First-principles data

Compound & Symmetry & Method & Log moment slope with log volume & Hydrostatic bulk modulus [GPa] \\
\hline
Sc2FeRu3 & R-3m & DFT (r2SCAN) & 1.12 & 177 \\